DFT results

YIr$_3$P$_2$ (C2/m), Ir-193 Moessbauer spectrometry by r²SCAN → mean isomer shift δ with respect to metallic iridium -0.59 mm/s
chalcopyrite CuGaSe$_2$, +0.5% (100) biaxial strain by PET-OMat-S (machine-learned potential) → minimum optical phonon frequency ω$_{min}$ at the Γ point (imaginary modes negative) 59.37 cm⁻¹
BaGaSn (P63/mmc) by r²SCAN → N_5d(E$_F$) of Ba in states/(eV·Ba atom) 0.62, N_4s(E$_F$) of Ga in states/(eV·Ga atom) 0.042, N_4p(E$_F$) of Ga in states/(eV·Ga atom) 0.33, N_5s(E$_F$) of Sn in states/(eV·Sn atom) 0.012, N_5p(E$_F$) of Sn in states/(eV·Sn atom) 0.25
SeS$_2$ (P1) by HSE06 → theoretical bandgap 2.44 eV
KCl$_2$ (I4/mmm), in the RbCl$_2$ lattice by r²SCAN → minimum optical phonon frequency ω$_{min}$ at the Γ point (imaginary modes negative) 27.40 cm⁻¹
PtAsP (P213) by r²SCAN → highest LO frequency of the IR-active modes 417 cm⁻¹
K$_6$Na$_6$BiSb$_3$ (Cm) by PET-MAD-S 1.6 (machine-learned potential) → mean atomic volume 36.2 Å³ per atom
KFeZrSe$_3$ (P2$_1$/m) by r²SCAN+rVV10 → mean atoms-in-molecules (AIM) charge on K 0.82 e, mean atoms-in-molecules (AIM) charge on Fe 0.58 e, mean atoms-in-molecules (AIM) charge on Zr 1.91 e, mean atoms-in-molecules (AIM) charge on Se -1.10 e